Crystal	Symmetry	Theory	Result
PdAgTe	P4/nmm, #129	HSE06	calculated band gap including spin-orbit coupling 0.00 eV
InPt$_{4}$Rh$_{4}$	I4/mmm, #139	r2SCAN	compression modulus 239 GPa